DFT results

Formula  Symmetry  Functional  Volume [Å^3/atom]
monoclinic Pb4Na2Rb2Sb3As  Cm, #8  PBEsol  34.6